First-principles data

| Formula | Symmetry | Theory | Magnetic moment per atom [μB per atom] |
|---|---|---|---|
| Cu₄InTi | F4̄3m | PBE | 0.13 |